Formula & Space group & Method & Logarithmic derivative of the magnetic moment with respect to volume & Incompressibility K [GPa] \\
\hline
ordered Hf$_{0.75}$Ti$_{0.25}$Fe & P4/mmm & r2SCAN & 5.61 & 166 \\
CePdAs & P6$_{3}$/mmc & r2SCAN & 0.17 & 92.1 \\
Y3CoBi & P21/m & r²SCAN+rVV10 & 1.83 & 63.6 \\
Mg$_{2}$MnIr$_{5}$B$_{2}$ & P4/mbm & r2SCAN & 1.14 & 221 \\